Calculated properties

CaK₂Se₂ (No. 164)
functional: GGA-PBEsol
E_form: -1.3 eV/atom

ordered inverse spinel zinc orthostannate (No. 91), Vac_O, 8d site (0.01, 0.26, 0.76)
functional: HSE
remark: further charges may be stable
photoluminescence linewidth at 300 K for recombination of a valence-band hole with the defect in charge state +1: 0.65 eV

TiV₆W₅ (No. 71)
functional: r²SCAN
per-atom electron population of the occupied Ti(3d) states: 2.9
centre of gravity of the occupied Ti 3d states with respect to the Fermi energy: -1.47 eV
per-atom electron population of the occupied V(3d) states: 3.9
centre of gravity of the occupied V 3d states with respect to the Fermi energy: -1.56 eV
per-atom electron population of the occupied W(5d) states: 5.1
centre of gravity of the occupied W 5d states with respect to the Fermi energy: -2.16 eV

Sb2OTe2 (P4/nmm), (001) surface
functional: r2SCAN+rVV10
remark: perhaps lowered by a distortion
surface energy: 0.2 J/m²